Simulation summary

Within r2SCAN meta-GGA, BiCuPd6 (No. 123) is found to have a D(E_F) with spin-orbit interaction of 0.77 per eV per atom.

YScIn2Te4 (P2/m) was studied in r2SCAN+rVV10, where its D(E_F) with spin-orbit interaction equals 0.08 per eV per atom.

Within r2SCAN meta-GGA, Ag5IrY6 (No. 65) is found to have a D(E_F) with spin-orbit interaction of 0.63 per eV per atom.

Within r2SCAN meta-GGA, Zn7Hf6 (No. 166) is found to have a D(E_F) with spin-orbit interaction of 0.49 per eV per atom and a cohesive energy including spin-orbit coupling of 3.83 eV/atom.